With HSE06+D3, we obtain for InSiS3 (space group C2/m, #12) a total magnetic moment of 0.00 μB per formula unit.
With r2SCAN, we obtain for LuSe2 (space group P4/nmm, #129) a total magnetic moment of 0.00 μB/formula unit.
Calculations on CrSrF4 (space group I4/mcm, #140) with r2SCAN+rVV10 (remark: the magnetic order is undecided) yield a net magnetic moment of 4.00 μB per formula unit.
Calculations on TaMnBa2O6 (space group P4/mmm, #123) with PBE (remark: another spin order may be lower) yield a total magnetic moment per formula unit of 4.0 μB.
Calculations on NiV2O10P2 (space group P21/c, #14) with r2SCAN+U yield a total magnetic moment of 0.00 μB per formula unit.
Calculations on WNbO4 (space group Pbcn, #60) with r2SCANh (remark: the magnetic order is undecided) yield a total spin moment of 0.00 μB per formula unit.
Calculations on Ta2BiO6F (space group Imma, #74) with r2SCAN+rVV10 yield a magnetic moment of 0.00 μB/formula unit.
Calculations on CoSrKH6 (space group F-43m, #216) with PBE yield a magnetic moment of 0.00 μB per formula unit.
Calculations on CuLaSc2 (space group P4mm, #99) with PBEsol+SOC yield a magnetic moment of 0.00 μB per formula unit.
Calculations on Zn17Cd18RaSe36 (space group P-4m2, #115) with HSEsol yield a total magnetic moment per formula unit of 0.00 μB.
With LAK, we obtain for lithium vanadium disulfide (space group C2/m, #12) a net magnetic moment of 0.00 μB/formula unit.
With r2SCAN, we obtain for VZrTbO6 (space group P-1, #2) (remark: 4f moments left out) a magnetic moment of 0.00 μB per formula unit.
With LDA, we obtain for USi (space group Pnma) (remark: other calculations of this phase find no net moment) a magnetic moment per formula unit of 0.91 μB.
With r2SCAN, we obtain for Au2AgNi9C3 (space group P-3m1, #164) (remark: another spin order may be lower) a magnetic moment of 2.80 μB per formula unit.
Calculations on Zr3Te2S4 (space group C2/m, #12) with HSE06 yield a total magnetic moment of 0.00 μB per formula unit.
With r2SCAN, we obtain for In2Ti10N9 (space group R-3m) a magnetic moment of 0.00 μB/formula unit.
Calculations on Hf29InN40 (space group Cm, #8) with r2SCAN yield a magnetic moment of 0.00 μB per formula unit.
With r2SCAN+rVV10, we obtain for Ga4Cu2NbTi (space group I4/mmm, #139) a magnetic moment per formula unit of 0.00 μB.
Calculations on RhFe2BO6 (space group Pna21, #33) with r2SCAN+U yield a net moment of 0.00 μB/formula unit.
With PBEsol, we obtain for Ga2NiSe4 (space group P-42m, #111) (remark: another spin order may be lower) a magnetic moment per formula unit of 1.59 μB.
With PBE, we obtain for Ni6FeMn (space group P4/mmm, #123) a total magnetic moment per formula unit of 10.11 μB.
Calculations on CdAuZr (space group P-62m, #189) with r2SCAN yield a total spin moment of 0.57 μB per formula unit.
Calculations on CrNb3C4 (space group Pm-3m, #221) with MS1 (remark: another spin order may be lower) yield a total magnetic moment of 2.29 μB/formula unit.
With HSE06, we obtain for Lu4C3 (space group I-43d) a total magnetization of 0.00 μB per formula unit.
With r2SCAN, we obtain for CuMoO4 (space group C2/c) a magnetic moment of 1.00 μB/formula unit.
With LDA (VWN), we obtain for CoPtPdAg (space group Pmmm) (remark: another spin order may be lower) a total spin moment per formula unit of 2.59 μB.
Calculations on Pt5Ce (space group P6/mmm, #191) with PBEsol+SOC yield a M_tot per f.u. of 0.22 μ_B.
Calculations on CoFe7 (space group Im-3m, #229) with PBEsol yield a magnetic moment of 18.16 μB per formula unit.
Calculations on CoNi2Ga4 (space group I4/mmm) with r2SCAN yield a total magnetization of 1.18 μB per formula unit.
With AM05, we obtain for LaCoGe3 (space group I4mm) a net magnetic moment of 0.00 μB/formula unit.
Calculations on Ta9Zr4C11 (space group P-3m1, #164) with r2SCAN yield a total magnetic moment of 0.00 μB/formula unit.
With r2SCAN, we obtain for NbKF3 (space group Pm-3m, #221) a net magnetic moment of 0.00 μB per formula unit.